Within DFT-PBEsol, ZrGeO$_4$ (I4$_1$/a) is found to have a volume of the conventional unit cell (Z = 4) of 249.6 Å³. Bi$_2$S$_3$ (bismuth sulfide) (P31c) was studied in MACE-MPA-0+D3(BJ) (machine-learned potential) (remark: doubtful), where its volume of the conventional unit cell (20 atoms) equals 490.8 Å³. Within DFT-HSE06, Rb$_2$PdF$_3$Cl (Amm2) is found to have a volume of the conventional unit cell of 329.6 Å³ and a number of formula units Z of 2. AlVO$_4$ (aluminum vanadium oxide) (P2/c) was studied in DFT-PBEsol, where its volume of the conventional unit cell equals 109.2 Å³, its number of atoms in the cell equals 12 and its volume per atom equals 9.100 Å³.